Computed values

Formula, Space group, Theory, Remark, Result
Ca1 Mg1 N4 Si2, "I-4, #82", r2SCAN meta-GGA, -, conventional cell volume 180.5 Å³; number of atoms in the cell 16
Mo9 Ta1 Ti2, "Immm, #71", r2SCAN+SOC, -, cell volume V 378.7 Å³; number of formula units Z 2
Mo3 Nb4 Ti2, "P-3m1, #164", DFT (PBEsol), -, unit cell volume (Z = 1) 146.8 Å³; volume per atom 16.31 Å³
In1 Ni2 Sb1, "Pmn21, #31", DFT (PBEsol), -, conventional cell volume (8 atoms) 128.4 Å³; volume per atom 16.05 Å³
Nb6C, C2/m, r2SCAN meta-GGA, -, volume of the conventional unit cell (Z = 22) 2521 Å³
Ag2 Au1 Se4 Sn1, "I-42m, #121", r2SCAN+rVV10, -, conventional cell volume 424.2 Å³; number of formula units Z 2
NaSc2AsS2, R3m, r2SCAN meta-GGA, -, unit cell volume (hexagonal axes) 371.3 Å³; number of atoms in the cell 18
hcp cobalt, "P63/mmc, #194", MEAM (force field), -, unit cell volume 22.10 Å³; number of atoms in the cell 2
Co1 Cu1 Fe1 N4 Ni1 Sr2, "P21/m, #11", r2SCAN meta-GGA, -, unit cell volume (20 atoms) 306.2 Å³; volume per atom 15.31 Å³
Si2B3O6N, R32, r2SCAN meta-GGA, -, "unit cell volume (hexagonal axes, Z = 6) 870.5 Å³"
titanium orthosilicate, "Pmma, #51", rigid-ion Morse (force field), -, conventional cell volume 239.8 Å³; number of atoms in the cell 12
n = 2 Ruddlesden–Popper Sr3Ti2O7, -, DFT (PBEsol), -, cell volume V 305.6 Å³; number of atoms in the cell 24; volume per atom 12.73 Å³
Al1 Ga4 P4 Sb1, "Imm2, #44", PET-MAD-S 1.6 (machine-learned potential), -, unit cell volume 436.2 Å³; number of formula units Z 2; volume per atom 21.81 Å³
MnP-type nickel monosilicide, "Pnma, #62", GFN1-xTB (tight binding), doubtful: it relaxed to a cell whose proportions differ from the given one's by over 8%, volume of the unit cell 111.5 Å³; number of atoms in the cell 8
SnPb5Se6, P-31m, r2SCAN meta-GGA, -, cell volume (Z = 1) 354.4 Å³
antifluorite Be2Si, -, DFT (PBEsol), -, unit cell volume (Z = 4) 145.5 Å³